First-principles data

formula  symmetry  theory  result
BaY2Zn6  P6/mmm  r2SCAN meta-GGA  Ba 5d partial density of states at the Fermi level per eV per Ba atom 0.74; Y 4d partial density of states at the Fermi level per eV per Y atom 1.12; Zn 3d partial density of states at the Fermi level per eV per Zn atom 0.009
Ta4BP  P4/mcc  r2SCAN meta-GGA  Ta 5d partial density of states at the Fermi level per eV per Ta atom 0.42; B 2p partial density of states at the Fermi level per eV per B atom 0.065; P 3p partial density of states at the Fermi level per eV per P atom 0.068
LaPd2SnSb  P4/nmm  r2SCAN meta-GGA  Sb 5p partial density of states at the Fermi level per eV per Sb atom 0.45
V2MoMn3B4  Amm2  r2SCAN meta-GGA  V 3d partial density of states at the Fermi level per eV per V atom 0.67; Mo 4d partial density of states at the Fermi level per eV per Mo atom 0.43; Mn 3d partial density of states at the Fermi level per eV per Mn atom 0.54; B 2p partial density of states at the Fermi level per eV per B atom 0.085
Pt2NiGe  Fmmm  r2SCAN meta-GGA  Pt 5d partial density of states at the Fermi level per eV per Pt atom 0.22; Ni 3d partial density of states at the Fermi level per eV per Ni atom 0.44; Ge 4s partial density of states at the Fermi level per eV per Ge atom 0.020; Ge 4p partial density of states at the Fermi level per eV per Ge atom 0.070
WIr2Zn2  Cmmm  r2SCAN meta-GGA  W 5d partial density of states at the Fermi level per eV per W atom 0.61; Ir 5d partial density of states at the Fermi level per eV per Ir atom 0.37; Zn 3d partial density of states at the Fermi level per eV per Zn atom 0.008
YPd2Pt3  P6/mmm  r2SCAN meta-GGA  Y 4d partial density of states at the Fermi level per eV per Y atom 0.21; Pd 4d partial density of states at the Fermi level per eV per Pd atom 0.63; Pt 5d partial density of states at the Fermi level per eV per Pt atom 0.84
Hf2Cu2Zn  P4/mbm  r2SCAN meta-GGA  Hf 5d partial density of states at the Fermi level per eV per Hf atom 1.02; Cu 3d partial density of states at the Fermi level per eV per Cu atom 0.12; Zn 3d partial density of states at the Fermi level per eV per Zn atom 0.013
Y3Ni2Zn9  Immm  r2SCAN meta-GGA  Y 4d partial density of states at the Fermi level per eV per Y atom 1.26; Ni 3d partial density of states at the Fermi level per eV per Ni atom 0.53; Zn 3d partial density of states at the Fermi level per eV per Zn atom 0.013
Nb4FeSi3  I4/mcm  r2SCAN meta-GGA  Nb 4d partial density of states at the Fermi level per eV per Nb atom 0.47; Fe 3d partial density of states at the Fermi level per eV per Fe atom 0.53; Si 3p partial density of states at the Fermi level per eV per Si atom 0.085
CaRu2Zn3  P6/mmm  r2SCAN meta-GGA  Ca 3d partial density of states at the Fermi level per eV per Ca atom 0.16; Ru 4d partial density of states at the Fermi level per eV per Ru atom 0.69; Zn 3d partial density of states at the Fermi level per eV per Zn atom 0.018
Sr2AgIn  P21/m  r2SCAN meta-GGA  Sr 4d partial density of states at the Fermi level per eV per Sr atom 0.51; Ag 4d partial density of states at the Fermi level per eV per Ag atom 0.049; In 5s partial density of states at the Fermi level per eV per In atom 0.022; In 5p partial density of states at the Fermi level per eV per In atom 1.18
Nb3Al3C  Fd-3m  r2SCAN meta-GGA  Nb 4d partial density of states at the Fermi level per eV per Nb atom 0.70; Al 3p partial density of states at the Fermi level per eV per Al atom 0.10; C 2p partial density of states at the Fermi level per eV per C atom 0.13
Ba6PtAu5  Cmmm  r2SCAN meta-GGA  Ba 5d partial density of states at the Fermi level per eV per Ba atom 0.97; Pt 5d partial density of states at the Fermi level per eV per Pt atom 0.14; Au 5d partial density of states at the Fermi level per eV per Au atom 0.050
RhZn5  Cmmm  r2SCAN meta-GGA  Rh 4d partial density of states at the Fermi level per eV per Rh atom 0.43; Zn 3d partial density of states at the Fermi level per eV per Zn atom 0.007
Zr2Co3Ge2  R3m  r2SCAN meta-GGA  Zr 4d partial density of states at the Fermi level per eV per Zr atom 0.46; Co 3d partial density of states at the Fermi level per eV per Co atom 0.77; Ge 4s partial density of states at the Fermi level per eV per Ge atom 0.013; Ge 4p partial density of states at the Fermi level per eV per Ge atom 0.31
Pd5Si  Cmcm  r2SCAN meta-GGA  Pd 4d partial density of states at the Fermi level per eV per Pd atom 0.55; Si 3p partial density of states at the Fermi level per eV per Si atom 0.24
La4SnSb2  I-42d  r2SCAN+rVV10  La 5d partial density of states at the Fermi level per eV per La atom 1.55; La 4f partial density of states at the Fermi level per eV per La atom 0.12; Sn 5s partial density of states at the Fermi level per eV per Sn atom 0.009; Sn 5p partial density of states at the Fermi level per eV per Sn atom 0.21; Sb 5s partial density of states at the Fermi level per eV per Sb atom 0.010; Sb 5p partial density of states at the Fermi level per eV per Sb atom 0.13
Hf5C4N  Immm  r2SCAN meta-GGA  Hf 5d partial density of states at the Fermi level per eV per Hf atom 0.17; C 2p partial density of states at the Fermi level per eV per C atom 0.12; N 2p partial density of states at the Fermi level per eV per N atom 0.069
Ba3MgTe2O9  P-3m1  r2SCAN meta-GGA  Ba 5d partial density of states at the Fermi level per eV per Ba atom 0.00; Te 5s partial density of states at the Fermi level per eV per Te atom 0.020; Te 5p partial density of states at the Fermi level per eV per Te atom 0.006; O 2p partial density of states at the Fermi level per eV per O atom 0.009
Ca2Au5Ga2  P4/mmm  r2SCAN meta-GGA  Ca 3d partial density of states at the Fermi level per eV per Ca atom 0.28; Au 5d partial density of states at the Fermi level per eV per Au atom 0.065; Ga 4s partial density of states at the Fermi level per eV per Ga atom 0.065; Ga 4p partial density of states at the Fermi level per eV per Ga atom 0.40
Li4CaIn8  I4/mmm  r2SCAN meta-GGA  Ca 3d partial density of states at the Fermi level per eV per Ca atom 0.37; In 5s partial density of states at the Fermi level per eV per In atom 0.10; In 5p partial density of states at the Fermi level per eV per In atom 0.35
La2ZnSn  P21/m  r2SCAN meta-GGA  La 5d partial density of states at the Fermi level per eV per La atom 0.91; La 4f partial density of states at the Fermi level per eV per La atom 0.071; Zn 3d partial density of states at the Fermi level per eV per Zn atom 0.009; Sn 5s partial density of states at the Fermi level per eV per Sn atom 0.013; Sn 5p partial density of states at the Fermi level per eV per Sn atom 0.24
YCuSn2  P4/nmm  r2SCAN meta-GGA  Y 4d partial density of states at the Fermi level per eV per Y atom 0.63; Cu 3d partial density of states at the Fermi level per eV per Cu atom 0.11; Sn 5s partial density of states at the Fermi level per eV per Sn atom 0.038; Sn 5p partial density of states at the Fermi level per eV per Sn atom 0.43
Sc7BiP5  Cmcm  r2SCAN meta-GGA  Sc 3d partial density of states at the Fermi level per eV per Sc atom 0.45; Bi 6s partial density of states at the Fermi level per eV per Bi atom 0.003; Bi 6p partial density of states at the Fermi level per eV per Bi atom 0.085; P 3p partial density of states at the Fermi level per eV per P atom 0.045
Mg2Co3  C2/m  r2SCAN meta-GGA  Co 3d partial density of states at the Fermi level per eV per Co atom 0.80
Ti6ZnAl  P4/mmm  r2SCAN meta-GGA  Ti 3d partial density of states at the Fermi level per eV per Ti atom 1.01; Zn 3d partial density of states at the Fermi level per eV per Zn atom 0.019; Al 3p partial density of states at the Fermi level per eV per Al atom 0.12
Zr5Ge3P  P63/mcm  r2SCAN meta-GGA  Zr 4d partial density of states at the Fermi level per eV per Zr atom 0.56; Ge 4s partial density of states at the Fermi level per eV per Ge atom 0.005; Ge 4p partial density of states at the Fermi level per eV per Ge atom 0.086; P 3p partial density of states at the Fermi level per eV per P atom 0.19
BaAg2SbSe4  I222  r2SCAN+rVV10  Ag 4d partial density of states at the Fermi level per eV per Ag atom 0.041; Ba 5d partial density of states at the Fermi level per eV per Ba atom 0.057; Sb 5s partial density of states at the Fermi level per eV per Sb atom 0.27; Sb 5p partial density of states at the Fermi level per eV per Sb atom 0.019; Se 4p partial density of states at the Fermi level per eV per Se atom 0.27
Ba2Ag3Al4Ge  P-4m2  r2SCAN meta-GGA  Ba 5d partial density of states at the Fermi level per eV per Ba atom 0.81; Ag 4d partial density of states at the Fermi level per eV per Ag atom 0.083; Al 3p partial density of states at the Fermi level per eV per Al atom 0.68; Ge 4s partial density of states at the Fermi level per eV per Ge atom 0.087; Ge 4p partial density of states at the Fermi level per eV per Ge atom 0.42
LaNi3ZnAl  P2/m  r2SCAN meta-GGA  La 5d partial density of states at the Fermi level per eV per La atom 0.84; La 4f partial density of states at the Fermi level per eV per La atom 0.076; Ni 3d partial density of states at the Fermi level per eV per Ni atom 0.59; Zn 3d partial density of states at the Fermi level per eV per Zn atom 0.019; Al 3p partial density of states at the Fermi level per eV per Al atom 0.54
Sc5Rh6Al  Immm  r2SCAN meta-GGA  Sc 3d partial density of states at the Fermi level per eV per Sc atom 0.17; Rh 4d partial density of states at the Fermi level per eV per Rh atom 0.14; Al 3p partial density of states at the Fermi level per eV per Al atom 0.26